Within AM05, MnSnF6 (Fm-3m, #225) (remark: not the ground state) is found to have a volume of the unit cell of 547.3 Å³ and a number of atoms in the cell of 32.
SrMgTe2 (I-42d, #122) was studied in HSE, where its volume of the unit cell equals 585.9 Å³ and its number of formula units Z equals 4.
Li4Be3Si2 (P-6m2, #187) was studied in r²SCAN, where its volume of the unit cell (9 atoms) equals 111.3 Å³ and its volume per atom equals 12.37 Å³.
Within r²SCAN, Sc2AgGa3 (Pmm2, #25) is found to have a volume of the unit cell (Z = 1) of 108.0 Å³ and a volume per atom of 18.00 Å³.
germanium (Cmcm, #63) was studied in PET-OMat-S (machine-learned potential), where its volume of the unit cell equals 620.5 Å³ and its number of atoms in the cell equals 24.
KPbScCl6 (P-31c, #163) was studied in r2SCAN+rVV10, where its volume of the unit cell equals 540.5 Å³ and its number of atoms in the cell equals 18.
Within r²SCAN, gallium(III) antimonide (P4/mmm, #123) is found to have a volume of the unit cell (4 atoms) of 101.2 Å³ and a volume per atom of 25.30 Å³.
Within GGA-PBEsol, Cr3Ir (Immm, #71) is found to have a volume of the unit cell (8 atoms) of 95.88 Å³.
In3AlN4 (R-3m, #166) was studied in PET-MAD-S 1.6 (machine-learned potential), where its volume of the unit cell (hexagonal axes) equals 275.8 Å³, its number of formula units Z equals 3 and its volume per atom equals 11.49 Å³.
Within r²SCAN, CoNi5As (P4/mmm, #123) is found to have a volume of the unit cell of 82.04 Å³ and a number of atoms in the cell of 7.
Within PBE+U, BaCdFe4O8 (Imm2, #44) is found to have a volume of the unit cell (28 atoms) of 407.1 Å³.
Ni2GaAl2 (P3m1, #156) was studied in PET-OMat-S (machine-learned potential), where its volume of the unit cell equals 69.20 Å³ and its number of atoms in the cell equals 5.
Within r²SCAN, CaZr5C3 (C2/m, #12) is found to have a volume of the unit cell of 1979 Å³ and a number of atoms in the cell of 108.
Ta4RuCo (I422, #97) was studied in optB88-vdW, where its volume of the unit cell equals 197.0 Å³ and its number of formula units Z equals 2.
Within r2SCAN+rVV10, BaLaAgSe3 (Cmcm, #63) is found to have a volume of the unit cell of 686.9 Å³, a number of formula units Z of 4 and a volume per atom of 28.62 Å³.
Within r²SCAN, Mo2RhB2 (Pnnm, #58) is found to have a volume of the unit cell (20 atoms) of 221.6 Å³ and a volume per atom of 11.08 Å³.